DFT results

* BiSnSr2P (space group P21/m): r²SCAN shifted to the HSE06 gap + SOC theoretical absorption onset relative to the band gap 0.40 eV, E_onset (direct absorption, α = 10/μm) 1.54 eV, direct optical absorption coefficient α at λ = 589 nm 33 per μm, ideal solar cell efficiency η (thickness L = 0.5 μm, direct absorption) 8.4 %
* Pu2ThO6 (space group P-3m1): r²SCAN shifted to the HSE06 gap theoretical absorption onset relative to the band gap 0.71 eV, E_onset (direct absorption, α = 10/μm) 2.99 eV, direct optical absorption coefficient α at λ = 589 nm 0.00 per μm, ideal solar cell efficiency η (thickness L = 0.5 μm, direct absorption) 3.7 %
* ScMg2Cl6 (space group P-1): r²SCAN+rVV10 shifted to the HSE06 gap theoretical absorption onset relative to the band gap 0.16 eV, E_onset (direct absorption, α = 10/μm) 1.79 eV, ideal solar cell efficiency η (thickness L = 0.5 μm, direct absorption) 18.0 %
* FeMnKCl6 (space group P312): r²SCAN+U+rVV10 shifted to the HSE06 gap theoretical absorption onset relative to the band gap 0.04 eV, E_onset (direct absorption, α = 10/μm) 2.42 eV, direct optical absorption coefficient α at λ = 589 nm 0.00 per μm, ideal solar cell efficiency η (thickness L = 0.5 μm, direct absorption) 12.0 %
* GaCs2Sb2 (space group Pnma): r²SCAN+rVV10 shifted to the HSE06 gap theoretical absorption onset relative to the band gap 0.02 eV, E_onset (direct absorption, α = 10/μm) 1.92 eV, direct optical absorption coefficient α at λ = 589 nm 11 per μm, ideal solar cell efficiency η (thickness L = 0.5 μm, direct absorption) 30.7 %
* NH4PbI3 (space group Pnma): r²SCAN shifted to the HSE06 gap + SOC theoretical absorption onset relative to the band gap 0.03 eV, E_onset (direct absorption, α = 10/μm) 2.91 eV, direct optical absorption coefficient α at λ = 589 nm 0.00 per μm, ideal solar cell efficiency η (thickness L = 0.5 μm, direct absorption) 12.6 %
* PdCoF6 (space group R-3): r²SCAN+U shifted to the HSE06 gap theoretical absorption onset relative to the band gap 0.13 eV, E_onset (direct absorption, α = 10/μm) 2.33 eV, direct optical absorption coefficient α at λ = 589 nm 0.00 per μm, ideal solar cell efficiency η (thickness L = 0.5 μm, direct absorption) 15.3 %
* C24H16Cl2Cu2N2O2 (space group P-1): r²SCAN+rVV10 shifted to the HSE06 gap theoretical absorption onset relative to the band gap 0.26 eV, E_onset (direct absorption, α = 10/μm) 2.24 eV, direct optical absorption coefficient α at λ = 589 nm 0.00 per μm, ideal solar cell efficiency η (thickness L = 0.5 μm, direct absorption) 14.9 %